DFT results

Pd4Ru3CoSi4 (I-42m) by PET-OMat-S (machine-learned potential) (remark: doubtful: the cell and its end members may not have kept one structure) → energy relative to the composition-weighted average of CoPdSi and RuPdSi in their P4/nmm forms 4.329 meV per atom